{"formula": "orthorhombic Pt₆Co₅Si", "sg": "#65", "xc": "DFT-PBEsol", "unit cell volume [Å³]": 312.4, "number of atoms in the cell": 24}
{"formula": "tetragonal Al₂AsP", "sg": "#115", "xc": "DFT-PBE", "cell volume V [Å³]": 177.1, "number of formula units Z": 2, "volume per atom [Å³]": 22.14}
{"formula": "ZrTiSe4", "sg": "Cmmm", "xc": "MACE-MPA-0 (machine-learned potential)", "unit cell volume [Å³]": 304.1, "number of atoms in the cell": 12, "volume per atom [Å³]": 25.34}
{"formula": "Sc2MgZn", "sg": "P4/mmm", "xc": "PET-MAD-S 1.6 (machine-learned potential)", "conventional cell volume (4 atoms) [Å³]": 83.14, "volume per atom [Å³]": 20.79}
{"formula": "V6IrRh3", "sg": "Amm2", "xc": "MACE-MPA-0 (machine-learned potential)", "conventional cell volume (Z = 2) [Å³]": 273.8, "volume per atom [Å³]": 13.69}
{"formula": "trigonal SbTe", "sg": "#164", "xc": "DFT-PBEsol", "volume of the unit cell (Z = 6) [Å³]": 372.9}
{"formula": "tetragonal YBe₂B₂", "sg": "#139", "xc": "DFT-r2SCAN", "unit cell volume [Å³]": 105.1, "number of atoms in the cell": 10, "volume per atom [Å³]": 10.51}
{"formula": "rhombohedral HfNbBN", "sg": "#160", "xc": "HSE12", "unit cell volume (hexagonal axes, 12 atoms) [Å³]": 143.3}
{"formula": "orthorhombic silicon diselenide", "sg": "#72", "xc": "DFT-HSE06", "conventional cell volume [Å³]": 426.6, "number of formula units Z": 4}
{"formula": "monoclinic Ca₂NbO₃", "sg": "#12", "xc": "DFT-PBEsol", "volume of the conventional unit cell (Z = 2) [Å³]": 144.9}
{"formula": "monoclinic Yb₅O₄(SeO₃)₂Cl₃", "sg": "#12", "xc": "DFT-r2SCAN", "unit-cell volume [Å³]": 620.0, "number of formula units Z": 2}
{"formula": "Hf2TiSiO8", "sg": "I-4m2", "xc": "LAK", "unit cell volume [Å³]": 277.8, "number of atoms in the cell": 24}